Simulation summary

- CaRh2TeO6 (R3): r²SCAN shifted to the HSE06 gap ordinary index n_o at 589 nm (E ⊥ c) 3.28, refractive index along the c axis at 589 nm 3.01
- Rb2TaSBr5 (I4mm): r²SCAN+rVV10 shifted to the HSE06 gap ordinary index n_o at 589 nm (E ⊥ c) 2.10, refractive index along the c axis at 589 nm 2.20
- CaMgMnCl6 (P4_2nm): r²SCAN+U shifted to the HSE06 gap ordinary index n_o at 589 nm (E ⊥ c) 1.74, refractive index along the c axis at 589 nm 1.76
- BaAgScSe3 (Pnma): r²SCAN+rVV10 shifted to the HSE06 gap refractive index for 589 nm light polarised parallel to the a-axis 2.88, refractive index n along [010] at λ = 589 nm 2.95, refractive index along the c axis at 589 nm 3.07
- YGa2BO6 (C2/c): r²SCAN shifted to the HSE06 gap refractive index at 589 nm nearly normal to the bc plane 1.78, refractive index n along [010] at λ = 589 nm 1.81, n at 589 nm along the indicatrix axis 6° from the crystallographic c axis 1.84
- LaTaN3 (P2_1/c): r²SCAN shifted to the HSE06 gap refractive index n along [010] at λ = 589 nm 3.26, refractive index at 589 nm approximately along c* 3.55, principal refractive index at 589 nm (6° from a) 3.73
- K2ZnPd2O6 (C2/m): r²SCAN shifted to the HSE06 gap refractive index n for 589 nm light polarised normal to (001) 2.14, refractive index for 589 nm light polarised parallel to the a-axis 2.56, refractive index n along [010] at λ = 589 nm 2.56
- C16H13N3O3 (R3): r²SCAN+rVV10 shifted to the HSE06 gap ordinary index n_o at 589 nm (E ⊥ c) 1.84, refractive index along the c axis at 589 nm 1.86
- ZnH2P2O7 (C2/c): r²SCAN shifted to the HSE06 gap n at 589 nm along the indicatrix axis 47° from the crystallographic c axis 1.60, principal refractive index at 589 nm (36° from a) 1.61, refractive index n along [010] at λ = 589 nm 1.67
- FrBiCdCl6 (P312): r²SCAN+rVV10 shifted to the HSE06 gap ordinary index n_o at 589 nm (E ⊥ c) 1.83, refractive index along the c axis at 589 nm 1.82
- NaCuNi2F8 (Cmmm): r²SCAN+U shifted to the HSE06 gap refractive index for 589 nm light polarised parallel to the a-axis 2.75, refractive index n along [010] at λ = 589 nm 3.00, refractive index along the c axis at 589 nm 2.23
- C12H14N2O2S2 (P-1): r²SCAN+rVV10 shifted to the HSE06 gap refractive index at 589 nm for light polarized at 32° to b 1.75, n at 589 nm along the indicatrix axis 21° from the crystallographic c axis 1.89, principal refractive index at 589 nm (14° from a) 2.01
- RbSnBrF2 (P2_1/m): r²SCAN+rVV10 shifted to the HSE06 gap refractive index n for 589 nm light polarised normal to (001) 1.69, refractive index n along [010] at λ = 589 nm 1.82, refractive index for 589 nm light polarised parallel to the a-axis 2.20
- FrLiI2 (P4/nmm): r²SCAN+rVV10 shifted to the HSE06 gap ordinary index n_o at 589 nm (E ⊥ c) 1.89, refractive index along the c axis at 589 nm 1.87
- BiMn2O2(AsO4) (Pnma): r²SCAN+U shifted to the HSE06 gap refractive index for 589 nm light polarised parallel to the a-axis 1.97, refractive index n along [010] at λ = 589 nm 2.04, refractive index along the c axis at 589 nm 2.03
- KPbCr2F9 (Pnma): r²SCAN+U shifted to the HSE06 gap refractive index for 589 nm light polarised parallel to the a-axis 1.61, refractive index n along [010] at λ = 589 nm 1.59, refractive index along the c axis at 589 nm 1.61
- Al4Pu4O11 (Pm): r²SCAN shifted to the HSE06 gap principal refractive index at 589 nm (31° from a) 1.02, n at 589 nm along the indicatrix axis 31° from the crystallographic c axis 1.19, refractive index n along [010] at λ = 589 nm 2.11
- C10H10MnN8O6 (P-1): r²SCAN+rVV10 shifted to the HSE06 gap principal refractive index at 589 nm (49° from a) 1.45, n at 589 nm along the indicatrix axis 46° from the crystallographic c axis 1.81, refractive index at 589 nm for light polarized at 27° to b 1.94
- laurionite (lead hydroxychloride): r²SCAN shifted to the HSE06 gap refractive index for 589 nm light polarised parallel to the a-axis 2.07, refractive index n along [010] at λ = 589 nm 2.13, refractive index along the c axis at 589 nm 2.14
- eldfellite-type NaV(SO4)2: r²SCAN+U shifted to the HSE06 gap principal refractive index at 589 nm (13° from a) 1.65, n at 589 nm along the indicatrix axis 13° from the crystallographic c axis 1.70, refractive index n along [010] at λ = 589 nm 1.71
- C5H5BF4KNO (Pbcm): r²SCAN+rVV10 shifted to the HSE06 gap refractive index for 589 nm light polarised parallel to the a-axis 1.69, refractive index n along [010] at λ = 589 nm 1.69, refractive index along the c axis at 589 nm 1.44
- C8H18BrLiN2O4 (Fdd2): r²SCAN+rVV10 shifted to the HSE06 gap refractive index for 589 nm light polarised parallel to the a-axis 1.60, refractive index n along [010] at λ = 589 nm 1.60, refractive index along the c axis at 589 nm 1.57
- K2Mg(SO4)2·2H2O (P-1): r²SCAN shifted to the HSE06 gap principal refractive index at 589 nm (6° from a) 1.53, refractive index at 589 nm approximately along c* 1.55, refractive index at 589 nm for light polarized at 28° to b 1.57
- IrSbS (P2_1/c): r²SCAN shifted to the HSE06 gap n at 589 nm along the indicatrix axis 44° from the crystallographic c axis 4.19, refractive index n along [010] at λ = 589 nm 4.41, principal refractive index at 589 nm (30° from a) 4.45